1. trigonal barium tetragermanate (space group P321), V_Ge center, on the 6g position, fractional coordinates 0.15, 0.66, 0.59: r2SCAN with HSE06 band edges (remark: The perfect crystal gains by a distortion that a defect or a carrier set off in another calculation, so it is probably unstable at 0 K, and these numbers are for the undistorted form) charge-state transition level (-3/-4) referenced to the VBM 3.69 eV, charge-state transition level (-3/-4) under the CBM 1.51 eV
2. orthorhombic Mg2GeSiN4 (space group Pmn21), Al_Si center: HSE06 (remark: further charges may be stable) charge-state transition level (0/-1) referenced to the VBM 0.75 eV, charge-state transition level (0/-1) under the CBM 3.22 eV
3. tetragonal Ag5(PO4)Se (space group P4/nmm), F_Se center: DD-RSH-CAM charge-state transition level (+1/0) referenced to the VBM 0.77 eV, charge-state transition level (+1/0) under the CBM 1.08 eV, charge-state transition level (0/-1) referenced to the VBM 1.03 eV, charge-state transition level (0/-1) under the CBM 0.82 eV
4. monoclinic Sr5SeS4 (space group C2/m), N_S center, 4i position, fractional coordinates 0.2, 0, 0.3: r2SCAN+rVV10 with HSE06 band edges (remark: further charges may be stable) charge-state transition level (+2/0) referenced to the VBM 0.59 eV, charge-state transition level (+2/0) under the CBM 2.70 eV, charge-state transition level (0/-1) referenced to the VBM 1.65 eV, charge-state transition level (0/-1) under the CBM 1.64 eV
5. orthorhombic Ba2BiInS5 (space group Cmc21), In_Bi center: r2SCAN+rVV10 with HSE06 band edges (remark: further charges may be stable) charge-state transition level (0/-2) referenced to the VBM 2.24 eV, charge-state transition level (0/-2) under the CBM 0.04 eV
6. chalcopyrite MgSnSb2, Nb_Sn center: HSE06 charge-state transition level (+1/0) referenced to the VBM 0.12 eV, charge-state transition level (+1/0) under the CBM 0.90 eV, charge-state transition level (0/-1) referenced to the VBM 0.73 eV, charge-state transition level (0/-1) under the CBM 0.29 eV
7. hexagonal La3AgSiSe7 (space group P63), Mn_La center: r2SCAN with HSE06 band edges (remark: further charges may be stable) charge-state transition level (+2/0) referenced to the VBM 0.04 eV, charge-state transition level (+2/0) under the CBM 2.32 eV, charge-state transition level (0/-1) referenced to the VBM 0.48 eV, charge-state transition level (0/-1) under the CBM 1.88 eV
8. Ba3HfF10 (space group Cmcm), interstitial F: r2SCAN with HSE06 band edges charge-state transition level (+1/0) referenced to the VBM 1.02 eV, charge-state transition level (+1/0) under the CBM 7.93 eV, charge-state transition level (0/-1) referenced to the VBM 1.65 eV, charge-state transition level (0/-1) under the CBM 7.31 eV
9. La2O3 glass, Pt_La center, site-averaged: HSE06 (remark: this method failed its lab check; a learned potential made the glass) charge-state transition level (-2/-3) referenced to the VBM 2.29 eV, charge-state transition level (-2/-3) under the CBM 2.46 eV, charge-state transition level (+1/-1) referenced to the VBM 1.65 eV, charge-state transition level (+1/-1) under the CBM 3.09 eV, charge-state transition level (-1/-3) referenced to the VBM 2.70 eV, charge-state transition level (-1/-3) under the CBM 2.05 eV
10. 4H-silicon carbide, O_C center, 2b position, fractional coordinates 1/3, 2/3, 0.44: DD-RSH-CAM (remark: further charges may be stable) charge-state transition level (+2/+1) referenced to the VBM 2.18 eV, charge-state transition level (+2/+1) under the CBM 1.18 eV, charge-state transition level (+1/0) referenced to the VBM 2.64 eV, charge-state transition level (+1/0) under the CBM 0.72 eV
11. triclinic CsSnSe3 (space group P-1), P_Se center, 2i position, fractional coordinates 0.19, 0.62, 0.61: r2SCAN+rVV10 with HSE06 band edges charge-state transition level (+1/0) referenced to the VBM 0.91 eV, charge-state transition level (+1/0) under the CBM 0.98 eV, charge-state transition level (0/-1) referenced to the VBM 1.39 eV, charge-state transition level (0/-1) under the CBM 0.51 eV
12. SrLaGa3O7 (space group Cmm2), Ga vacancy, site 4e at 0 0.36 0.54: r2SCAN with HSE06 band edges charge-state transition level (+3/+2) referenced to the VBM 0.36 eV, charge-state transition level (+3/+2) under the CBM 4.69 eV, charge-state transition level (+2/+1) referenced to the VBM 0.98 eV, charge-state transition level (+2/+1) under the CBM 4.06 eV, charge-state transition level (+1/0) referenced to the VBM 1.92 eV, charge-state transition level (+1/0) under the CBM 3.12 eV
13. trigonal BaCu2GeS4 (space group P3121), N_S center, Wyckoff 6c, x = 0.09, y = 0.76, z = 0.5: r2SCAN with HSE06 band edges charge-state transition level (0/-1) referenced to the VBM 0.84 eV, charge-state transition level (0/-1) under the CBM 1.54 eV
14. CdP2 (space group I4122), O on P's site: HSE06 (remark: further charges may be stable) charge-state transition level (+1/-1) referenced to the VBM 1.33 eV, charge-state transition level (+1/-1) under the CBM 0.04 eV
15. triclinic Ge4SeS3 (space group P-1), V_Ge center, 2i position, fractional coordinates 0.24, 0.86, 0.37: HSE06 (remark: further charges may be stable) charge-state transition level (+2/0) referenced to the VBM 0.06 eV, charge-state transition level (+2/0) under the CBM 1.58 eV, charge-state transition level (0/-2) referenced to the VBM 0.18 eV, charge-state transition level (0/-2) under the CBM 1.46 eV
16. orthorhombic BaP10 (space group Cmc21), C_P center, Wyckoff position 4a (0, 0.45, 0.94): HSE06 charge-state transition level (+1/0) referenced to the VBM 0.15 eV, charge-state transition level (+1/0) under the CBM 1.80 eV, charge-state transition level (0/-1) referenced to the VBM 0.63 eV, charge-state transition level (0/-1) under the CBM 1.32 eV
17. tetragonal strontium lanthanum gallate (space group I4mm), V_O center, Wyckoff site 4b, x = 0, y = 0.5, z = 0.15: HSE06 (remark: further charges may be stable) charge-state transition level (+2/+1) referenced to the VBM 3.22 eV, charge-state transition level (+2/+1) under the CBM 1.56 eV, charge-state transition level (+1/0) referenced to the VBM 3.31 eV, charge-state transition level (+1/0) under the CBM 1.48 eV
18. monoclinic Ag4CdSi2S7 (space group Cc), Co_Cd center: HSE06 charge-state transition level (0/-1) referenced to the VBM 2.05 eV, charge-state transition level (0/-1) under the CBM 0.33 eV
19. monoclinic Sr4AlNbO8 (space group P21/c), Ni_Nb center: HSE06 charge-state transition level (+1/-1) referenced to the VBM 1.07 eV, charge-state transition level (+1/-1) under the CBM 3.53 eV, charge-state transition level (-1/-2) referenced to the VBM 2.05 eV, charge-state transition level (-1/-2) under the CBM 2.55 eV, charge-state transition level (-2/-3) referenced to the VBM 2.35 eV, charge-state transition level (-2/-3) under the CBM 2.26 eV
20. gittinsite (CaZrSi2O7), Al_Si center: r2SCAN with HSE06 band edges charge-state transition level (0/-1) referenced to the VBM 1.24 eV, charge-state transition level (0/-1) under the CBM 5.36 eV
21. columbite-type magnesium metavanadate (space group Pbcn), v_V center: r2SCAN with HSE06 band edges charge-state transition level (+1/0) referenced to the VBM 0.82 eV, charge-state transition level (+1/0) under the CBM 2.74 eV, charge-state transition level (0/-1) referenced to the VBM 2.09 eV, charge-state transition level (0/-1) under the CBM 1.47 eV, charge-state transition level (-1/-2) referenced to the VBM 2.30 eV, charge-state transition level (-1/-2) under the CBM 1.26 eV
22. ZrO2 glass, Ni_i center, site-averaged: HSE06 (remark: this method failed its lab check; a learned potential made the glass) charge-state transition level (+3/+2) referenced to the VBM 0.77 eV, charge-state transition level (+3/+2) under the CBM 4.44 eV, charge-state transition level (+2/+1) referenced to the VBM 2.97 eV, charge-state transition level (+2/+1) under the CBM 2.24 eV, charge-state transition level (+1/0) referenced to the VBM 4.25 eV, charge-state transition level (+1/0) under the CBM 0.95 eV
23. Cu2O (space group Pn-3m), Cu vacancy: HSE06 (remark: the host may rearrange around v_Cu(0)) charge-state transition level (0/-1) referenced to the VBM 0.32 eV, charge-state transition level (0/-1) under the CBM 1.71 eV
24. orthorhombic CH10AlFN2O6P2 (space group Cmcm), V_F center: HSE06 (remark: further charges may be stable) charge-state transition level (+1/0) referenced to the VBM 5.51 eV, charge-state transition level (+1/0) under the CBM 1.83 eV, charge-state transition level (0/-1) referenced to the VBM 5.91 eV, charge-state transition level (0/-1) under the CBM 1.43 eV